Simulation summary

Within HISS, ZrRuCoMg (space group F-43m) (remark: doubtful: a missing or small moment may come from starting with too little spin, or none) is found to have a unit cell volume of 241.5 Å³ and a number of formula units Z of 4.
Within MACE-MPA-0 (machine-learned potential), O9 Sn1 Sr3 Zr2 (space group Cmmm, #65) is found to have a unit cell volume (Z = 2) of 433.9 Å³.
Ge2 Mo1 Si1 Ti3 W2 (space group Amm2, #38) was studied in LDA, where its unit cell volume (Z = 2) equals 267.5 Å³.
Within r2SCAN, Rh3F4 (space group P-1) is found to have a unit cell volume (70 atoms) of 854.7 Å³ and a volume per atom of 12.21 Å³.
F6 Ni1 Pd1 (space group R3̄, #148) was studied in r2SCAN, where its unit cell volume (hexagonal axes, Z = 3) equals 279.3 Å³.
Within AM05, ReNbB2 (space group Amm2) is found to have a unit cell volume of 83.24 Å³ and a number of formula units Z of 2.
B8 Cd12 Ge17 O58 (space group P4̄, #81) was studied in r2SCAN, where its unit cell volume (95 atoms) equals 1058 Å³ and its volume per atom equals 11.14 Å³.
Within r2SCAN, Ir1 O4 Ti1 (space group P4̄2₁m, #113) is found to have a unit cell volume (12 atoms) of 126.8 Å³ and a volume per atom of 10.57 Å³.
Al2 Nb1 O8 Ta1 (space group Cm, #8) was studied in r2SCAN, where its unit cell volume equals 285.4 Å³ and its number of atoms in the cell equals 24.
Eu2CdAsSb (space group Cmc21) was studied in PET-OMat-S (machine-learned potential), where its unit cell volume equals 601.2 Å³ and its number of atoms in the cell equals 20.
C4 Si3 Sn7 (space group R3m, #160) was studied in PET-MAD-S 1.6 (machine-learned potential), where its unit cell volume (hexagonal axes) equals 831.6 Å³, its number of formula units Z equals 3 and its volume per atom equals 19.80 Å³.
Within HSE06, Heusler TiPd2Sn (space group Fm-3m) is found to have a unit cell volume of 262.9 Å³, a number of atoms in the cell of 16 and a volume per atom of 16.43 Å³.
In1 O4 Tc1 (space group I4₁/a, #88) was studied in r2SCAN, where its unit cell volume (24 atoms) equals 390.0 Å³.
Within r2SCAN+rVV10, H2 Mg3 O4 (space group P3̄m1, #164) is found to have a unit cell volume of 152.1 Å³ and a number of formula units Z of 2.
NaNb(BO3)2 (space group P-31c) was studied in r2SCAN, where its unit cell volume equals 222.2 Å³, its number of atoms in the cell equals 20 and its volume per atom equals 11.11 Å³.
pyrite-type zinc diselenide (space group Pa3̄, #205) was studied in PBE, where its unit cell volume (12 atoms) equals 257.6 Å³.
Within BEEF-vdW, Magnéli phase tetratitanium heptaoxide is found to have a unit cell volume of 239.1 Å³ and a number of atoms in the cell of 22.
Within PBEsol, GdPd (space group Cmcm) is found to have a unit cell volume (Z = 4) of 176.3 Å³.
Ca2Ni2Sn3 (space group C2/m) was studied in r2SCAN, where its unit cell volume (Z = 2) equals 300.4 Å³ and its volume per atom equals 21.46 Å³.
As2 B2 Ga1 N1 (space group P3m1, #156) was studied in LDA, where its unit cell volume (Z = 1) equals 76.94 Å³.
Within r2SCAN, Ba2 O6 Pb1 Sn3 (space group P1, #1) is found to have a unit cell volume (Z = 1) of 254.9 Å³.
Pt1 S6 Sn1 Zr1 (space group P3m1, #156) was studied in rev-vdW-DF2, where its unit cell volume equals 191.2 Å³ and its number of atoms in the cell equals 9.
As2 Ca1 Mg2 (space group P3̄m1, #164) was studied in r2SCAN, where its unit cell volume (5 atoms) equals 116.5 Å³.
Br2 Cl1 Rb3 (space group P3̄m1, #164) was studied in MACE-MPA-0 (machine-learned potential), where its unit cell volume (Z = 1) equals 244.4 Å³.
Within PBE+U, Ca1 Co1 O7 V2 (space group P2₁, #4) is found to have a unit cell volume (22 atoms) of 302.9 Å³.
TiMoN2 (space group P-6m2) was studied in LDA, where its unit cell volume equals 37.43 Å³ and its number of atoms in the cell equals 4.
Cd1 Y1 (space group Pm3̄m, #221) was studied in LDA, where its unit cell volume equals 48.11 Å³ and its number of atoms in the cell equals 2.
calcium zirconium trioxide (space group R3c, #161) was studied in r2SCAN, where its unit cell volume (hexagonal axes, 30 atoms) equals 397.5 Å³ and its volume per atom equals 13.25 Å³.
Br6 Li1 Nb1 (space group R3̄, #148) was studied in SevenNet-l3i5 (machine-learned potential), where its unit cell volume (hexagonal axes, Z = 3) equals 731.0 Å³.
CaSnS2 (space group R-3m) was studied in r2SCAN+rVV10, where its unit cell volume (hexagonal axes) equals 287.3 Å³ and its number of formula units Z equals 3.
Within SevenNet-l3i5 (machine-learned potential), Au1 Cs5 O2 Se1 (space group P4/mmm, #123) is found to have a unit cell volume (9 atoms) of 352.9 Å³ and a volume per atom of 39.22 Å³.
wurtzite aluminum monophosphide was studied in r2SCAN+rVV10, where its unit cell volume (Z = 2) equals 81.84 Å³.